[r²SCAN] Ge1 Si10 Sn3 (#160): average volume per atom = 23.2 Å3/atom
[r²SCAN] Ga3 Ir1 Sn2 Y3 (#189): average volume per atom = 21.8 Å3/atom
[r2SCAN+U] Ni2(AsO4)Cl (I41/amd): average volume per atom = 13.4 Å3/atom
[r2SCAN+D3(BJ)-ATM] Al1 In1 Li2 S3 Se1 (#8): average volume per atom = 21.5 Å3/atom